{"compound": "NaMn5O8", "space_group": "Pmna", "method": "PBE+U", "remark": "another spin order may be lower", "total magnetic moment [μB per formula unit]": 20.01}
{"compound": "TiBr2Cl", "space_group": "Ama2, #40", "method": "LDA", "net moment per formula unit [μB]": 0.19}
{"compound": "β-sodium aluminum dioxide", "method": "GGA-PBEsol", "net moment m per formula unit [Bohr magnetons]": 0.00}
{"compound": "TaMnIr2", "space_group": "P4/mmm, #123", "method": "r²SCAN", "magnetic moment [μB/formula unit]": 0.00}
{"compound": "AuTaO4", "space_group": "P2/c, #13", "method": "r²SCAN", "total spin moment [μB/formula unit]": 0.00}
{"compound": "Pd3IrCo6", "space_group": "Pm, #6", "method": "GGA-PBEsol", "remark": "doubtful; another spin order may be lower", "magnetic moment per formula unit [μB]": 11.74}
{"compound": "CsVMoO6", "space_group": "Imma, #74", "method": "r²SCAN", "magnetic moment per formula unit [μB]": 0.00}
{"compound": "AgGa3As2Se2", "space_group": "P-4m2, #115", "method": "r2SCAN+rVV10", "net magnetic moment [μB per formula unit]": 0.00}
{"compound": "Ce3B2N4", "space_group": "Immm, #71", "method": "r²SCAN", "magnetic moment [μB per formula unit]": 0.00}
{"compound": "NiAs-type chromium monoantimonide", "method": "GGA-PBEsol", "remark": "other calculations of this phase find no net moment", "net magnetic moment [μB/formula unit]": 2.61}
{"compound": "CuMg2IBr4", "space_group": "P21/m, #11", "method": "r2SCAN+rVV10", "total magnetic moment [μB/formula unit]": 0.00}
{"compound": "Ti8MnAl7", "space_group": "I4/mmm, #139", "method": "GGA-PBEsol", "net moment m per formula unit [Bohr magnetons]": 0.00}
{"compound": "LiTi2N3", "space_group": "C2/m", "method": "HSE06", "net magnetic moment [μB per formula unit]": 0.00}
{"compound": "Na2PrAsSeS3", "space_group": "P21, #4", "method": "r2SCAN+rVV10", "remark": "4f moments left out", "total spin moment [μB per formula unit]": 0.00}
{"compound": "Ni8Zn3Si13", "space_group": "F-43m", "method": "r²SCAN", "net magnetisation [μB per formula unit]": 0.00}
{"compound": "Ba2CaSb2", "space_group": "I-42d, #122", "method": "r2SCAN+rVV10", "total spin moment per formula unit [μB]": 0.00}
{"compound": "Er-211 (Er-211)", "method": "GGA-PBE", "remark": "in its own antiferromagnetic order; 4f moments left out", "magnetic moment [μB/formula unit]": 0.00}
{"compound": "MnCr22VO72", "space_group": "Pm", "method": "r2SCAN+rVV10", "magnetic moment [μB per formula unit]": 0.00}
{"compound": "Cs8Ni3O8", "space_group": "C2/m, #12", "method": "r2SCAN+U+rVV10", "net moment per formula unit [μB]": 0.00}
{"compound": "RbFeCl3", "space_group": "P63/mmc, #194", "method": "LDA", "remark": "another spin order may be lower", "net moment [μB/formula unit]": 4.0}
{"compound": "CaSn2F6", "space_group": "Fmm2, #42", "method": "r2SCAN+rVV10", "net magnetisation [μB per formula unit]": 0.00}
{"compound": "Li2PbVCl6", "space_group": "R3, #146", "method": "r2SCAN+U", "net moment per formula unit [μB]": 0.00}
{"compound": "LiTiTe2", "space_group": "P-3m1, #164", "method": "r²SCAN", "total spin moment [μB/formula unit]": 1.0}
{"compound": "Li3BiO4", "space_group": "P42/mnm, #136", "method": "r2SCAN+rVV10", "total magnetic moment [μB per formula unit]": 0.00}